Compound	Symmetry	Case	Method	Result
RbBi3S5	No. 62	at 300 kelvin	r2SCAN+rVV10	median speed of heat-carrying phonons along the lowest-κ direction 0.87 km s⁻¹; median τ of heat-carrying phonons along the direction of lowest κ 18 ps
LiBa2B5O10	No. 11	at 600 kelvin	r2SCAN meta-GGA	median velocity of phonons carrying heat along the best-conducting direction 1.9 km s⁻¹; median relaxation time of heat-carrying phonons along the highest-κ direction 1.1 ps
HgGa4Sb4Te	No. 160	at 600 kelvin	r2SCAN+rVV10	median speed of heat-carrying phonons along the lowest-κ direction 1.1 km s⁻¹; median τ of heat-carrying phonons along the direction of lowest κ 5.2 ps
Mg3InGaO6	No. 160	at 300 kelvin	r2SCAN meta-GGA	median speed of heat-carrying phonons along the lowest-κ direction 2.6 km s⁻¹; median τ of heat-carrying phonons along the direction of lowest κ 46 ps
trigonal selenium	-	at 600 kelvin	r2SCAN+rVV10	median speed of heat-carrying phonons along the lowest-κ direction 0.97 km s⁻¹; median τ of heat-carrying phonons along the direction of lowest κ 2.9 ps
Tl3Sc3PaS8	No. 166	at 600 kelvin	r2SCAN+rVV10	median speed of heat-carrying phonons along the lowest-κ direction 1.0 km s⁻¹; median τ of heat-carrying phonons along the direction of lowest κ 5.6 ps
CaIrO3-type sodium zinc fluoride	-	at 300 kelvin	r2SCAN meta-GGA	median speed of heat-carrying phonons along the lowest-κ direction 1.9 km s⁻¹; median τ of heat-carrying phonons along the direction of lowest κ 3.5 ps
PdBr2	C2/c	at 300 K	r2SCAN+rVV10	median velocity of phonons carrying heat along the best-conducting direction 1.2 km s⁻¹; median relaxation time of heat-carrying phonons along the highest-κ direction 5.8 ps
Ba2YBiO6	No. 148	at 300 kelvin	r2SCAN meta-GGA	median group velocity vg of the heat carriers 1.7 km s⁻¹
MgS2O7 (magnesium pyrosulfate)	No. 2	at 300 kelvin	r2SCAN meta-GGA	median group velocity vg of the heat carriers 2.8 km s⁻¹
RbSb2	No. 12	at 300 kelvin	r2SCAN+rVV10	median velocity of phonons carrying heat along the best-conducting direction 1.0 km s⁻¹; median relaxation time of heat-carrying phonons along the highest-κ direction 5.8 ps
Sc2Se3 (scandium(III) selenide)	No. 11	at 600 kelvin	r2SCAN+rVV10	median speed of heat-carrying phonons along the lowest-κ direction 1.6 km s⁻¹; median τ of heat-carrying phonons along the direction of lowest κ 13 ps
BaY2Te4	No. 62	at 300 kelvin	r2SCAN+rVV10	median velocity of phonons carrying heat along the best-conducting direction 1.1 km s⁻¹; median relaxation time of heat-carrying phonons along the highest-κ direction 11 ps
BaTe2O6	Cmcm	at 300 K	r2SCAN meta-GGA	median speed of heat-carrying phonons along the lowest-κ direction 2.0 km s⁻¹; median τ of heat-carrying phonons along the direction of lowest κ 7.4 ps
KNiIO6 (potassium nickel(IV) periodate)	No. 149	at 300 kelvin	r2SCAN meta-GGA	median speed of heat-carrying phonons along the lowest-κ direction 1.7 km s⁻¹; median τ of heat-carrying phonons along the direction of lowest κ 13 ps
ScSeS	No. 12	at 300 kelvin	r2SCAN meta-GGA	median velocity of phonons carrying heat along the best-conducting direction 2.2 km s⁻¹; median relaxation time of heat-carrying phonons along the highest-κ direction 11 ps